First-principles data

compound, symmetry, system, theory, lattice thermal conductivity within one 100 nm grain (a) [W/(m K)], lattice thermal conductivity within one 100 nm grain (b) [W/(m K)], lattice thermal conductivity within one 100 nm grain (c) [W/(m K)]
thorite (ThSiO4), -, temperature: 300 K, r2SCAN, 7.8, 7.8, 9.1
TaVO5, P4/n, at 300 K, r2SCAN, 4.4, 4.4, 3.6
post-perovskite CaPtO3, -, temperature: 300 K, r2SCAN, 30, 5.7, 13
triclinic As1 Mg2 Mn1 O6, "P1, #1", temperature: 300 K, r2SCAN+U, 8.7, 7.9, 8.8